{"formula": "Zn₀.₂₅Cd₀.₇₅S₀.₈₇₅Se₀.₁₂₅/Hg₀.₄₃₇₅Mg₀.₅₆₂₅S₀.₈₁₂₅Se₀.₁₈₇₅ heterostructure grown on Hg₀.₃₁₂₅Cd₀.₆₈₇₅S(001)", "xc": "HSE06 + spin-orbit coupling", "conduction band offset of the second layer with respect to the first layer [eV]": -0.118, "valence band offset of the first layer with respect to the second layer [eV]": 0.098, "calculated band gap of the first layer [eV]": 2.071, "calculated band gap of the second layer [eV]": 2.051}
{"formula": "bixbyite In₂O₃", "sg": "Ia3̄", "case": "chromium hopping between interstitial positions, +3 charge state, unpaired electrons: 3", "xc": "r2SCAN", "remark": "r2SCAN's barrier changed by -0.30 eV from the smaller supercell to the larger, so it may not be converged in the cell's size", "ΔEm for 3D migration [eV]": 1.65}
{"formula": "Mg2B2O5", "sg": "P-1", "case": "F on O's site, site 2i at 0.27 0.72 0.51, in the growth that favours it most", "xc": "r2SCAN with HSE06 band edges", "defect formation enthalpy with the Fermi energy at midgap [eV]": 1.03}
{"formula": "(NH₄)₂MoCl₆", "sg": "C2/m", "xc": "r2SCAN+U+rVV10", "energy above hull (E_hull) [meV per atom]": 0.0, "theoretical density [g/cc]": 2.40}
{"formula": "Ho2O2(SO4)", "sg": "C2/c", "xc": "r2SCAN", "energy separation ΔE to the next valence band [eV]": 0.00}
{"formula": "Sr₇BeMn₁₆F₄₈", "sg": "P31m", "xc": "HSE06", "theoretical density [g/cc]": 3.62, "energy relative to competing phases [meV per atom]": 53}
{"formula": "Ho₂SiI₂", "sg": "R3̄m", "xc": "r2SCAN+rVV10", "heat of formation [eV atom⁻¹]": -1.3}
{"formula": "Ba₂Ti₆O₁₁N₂", "sg": "Cm", "xc": "TASK", "calculated direct–fundamental bandgap difference (TASK) [eV]": 0.03}
{"formula": "CdAl₄S₇", "sg": "Pmn2₁", "xc": "r2SCAN+rVV10", "atomic volume [Å3/atom]": 25}
{"formula": "ZrAgB", "sg": "P3̄m1", "xc": "r2SCAN", "electric field gradient (EFG) Vzz at boron nuclei [×10²¹ V/m²]": -0.17, "EFG asymmetry parameter η at the B site": 0.00, "abs(CQ) for B [MHz]": 0.163, "highest zero-field quadrupole resonance frequency of the B nuclei [MHz]": 0.081}
{"formula": "(213̄1)-oriented La₂IrGe₃ surface", "sg": "P6/mmm", "xc": "r2SCAN", "surface energy σ [J/m²]": 1.1}
{"formula": "Se2S", "sg": "C2", "case": "-1.2% biaxial strain in the (010) plane", "xc": "HSE06+D3(BJ)", "calculated direct gap Eg,dir [eV]": 2.466}